Calculated properties

monoclinic CuGaMo<sub>2</sub>O<sub>8</sub> in C2/c by r2SCAN → shear modulus 58.8 GPa, Young's modulus 158 GPa, Poisson ratio 0.34, density 5.92 g/cm³, hydrostatic bulk modulus 164 GPa, universal anisotropy index 0.49
In4AlP4As in Imm2, -1.5% biaxial strain in the (010) plane by r2SCAN → lowest optical phonon at the zone centre (negative if imaginary) 52.47 cm⁻¹
rhombohedral Ga<sub>2</sub>Al<sub>2</sub>N<sub>3</sub>P in R3m by PBEsol → formation energy -0.7 eV per atom
monoclinic CuZnAuF<sub>6</sub> in C2/c by r2SCAN → hole mass (along b) 32 m_e, hole mass (at 6° from [101]) 45 m_e
monoclinic Na<sub>2</sub>FeAlSi<sub>4</sub>O<sub>12</sub> in C2 by r2SCAN+U → magnetic moment 0.0 μB per atom
hexagonal BaZn<sub>3</sub>ScGaO<sub>7</sub> in P6<sub>3</sub>mc by r2SCAN → energy above hull 0.0 meV/atom, cohesive energy 4.95 eV/atom, density 5.54 g/cm³
orthorhombic BaInAl in Pnma by r2SCAN → interband ε2 (3 eV) 17, interband ε2 (5 eV) 3.7
orthorhombic La<sub>2</sub>WN<sub>4</sub> in Fddd by MACE-MPA-0+D3(BJ) (machine-learned potential) → volume 17 Å³ per atom
C30H24Cl6N4O8Zn2 in P-1 by r2SCAN+rVV10 → gap slope with pressure 28.6 meV/GPa, computed gap slope with log volume -0.35 eV, computed least direct gap slope with log volume -0.36 eV, hydrostatic bulk modulus 12.2 GPa
Cs2SiCl5I in I4mm by PET-MAD-S 1.6+D3(BJ) (machine-learned potential) → bulk modulus 13 GPa
chalcopyrite GaAlN<sub>2</sub> by HSE06 → complexity factor of the electrons in HSE06 1, electron mass in HSE06, in the lightest direction 0.27 mₑ, electron mass in HSE06, in the heaviest direction 0.27 mₑ, least vertical distance from the electrons' band to the next, near its edge, in HSE06 0.25 eV, assured complexity factor of the electrons in HSE06 1, assured density-of-states mass of the electrons in HSE06 0.26 mₑ
Ti2CAs in P63/mmc, (10-11) surface by r2SCAN → surface energy 1.7 J/m²
orthorhombic Sc<sub>2</sub>Ga<sub>3</sub>Al<sub>3</sub> in Pmmm by r2SCAN → mean interband ε2 from 800 to 2500 nm 16
tetragonal Zr<sub>4</sub>NbC<sub>4</sub> in I4/m by PET-OMat-S (machine-learned potential) → formation energy -0.8 eV per atom
orthorhombic Sr<sub>10</sub>Si<sub>10</sub>O in Immm by HSE06 → computed band gap 0.0 eV
monoclinic NiPt<sub>6</sub>Ga<sub>2</sub> in C2/m by r2SCAN → volume 15 Å³ per atom
Sr2ZnGe2OS6 in P-421m, at 300 K by r2SCAN → lattice thermal conductivity (a) 2.0 W/(m K), lattice thermal conductivity (b) 2.0 W/(m K), lattice thermal conductivity (c) 1.9 W/(m K)
Mg2CrTaO6 in P21/m by r2SCAN+U → electron density of states mass 1.2 m_e, effective density of conduction states at 300 K 3.3e+19 per cm³, distance to the next conduction band of its spin 0.15 eV, hole mass 3.9 m_e, hole density of states mass 6.0 m_e, effective density of valence states at 300 K 3.7e+20 per cm³
tetragonal AgGaSiO<sub>4</sub> in I-4, holes by r2SCAN with spin–orbit coupling (remark: The holes are so heavy that they may hop rather than move in bands, which the calculation assumes) → Seebeck coefficient at 600 K (doping 1e+18 per cm³) 833 μV/K, Seebeck coefficient at 600 K (doping 1e+19 per cm³) 635 μV/K, Seebeck coefficient at 600 K (doping 1e+20 per cm³) 436 μV/K, Seebeck coefficient at 600 K (doping 1e+21 per cm³) 238 μV/K
W2Ru7Co in P3m1 by HSE06 → formation energy 0.1 eV per atom
chalcopyrite silver selenogallate, holes by r2SCAN with spin–orbit coupling (remark: The undoped crystal's own electrons and holes change the coefficient by 10 μV/K or more up to 10¹⁸ per cm³ at 900 K, and the second set's often at heavier doping and lower temperature too. Those values hang on the gap, and on giving electrons and holes the same relaxation time. r2SCAN usually makes a gap too narrow. HSE06 gives these bands a gap of 1.37 eV) → Seebeck coefficient at 300 K (doping 1e+18 per cm³) 442 μV/K, Seebeck coefficient at 300 K (doping 1e+19 per cm³) 257 μV/K, Seebeck coefficient at 300 K (doping 1e+20 per cm³) 130 μV/K, Seebeck coefficient at 300 K (doping 1e+21 per cm³) 65 μV/K
Hf3Ge2 in P4/mbm by r2SCAN → thermal expansion at 300 K (a) 7.9 ppm/K, thermal expansion at 300 K (b) 7.9 ppm/K, thermal expansion at 300 K (c) 8.4 ppm/K
monoclinic TlV<sub>2</sub>O<sub>6</sub> in C2/m by r2SCAN → volume 14 Å³ per atom
trigonal SnVCl<sub>6</sub> in P-31c by r2SCAN+U+rVV10 → field gradient Vzz (Cl) 15.1 ×10²¹ V/m², field gradient's asymmetry (Cl) 0.73, quadrupole coupling size (Cl) 29.8 MHz, highest NQR line (Cl) 16.2 MHz